Computed values

1. Sr3MoO6 (space group P21/c), self-trapped hole: r²SCAN energy level above the valence band maximum 2.45 eV, hopping barrier 0.39 eV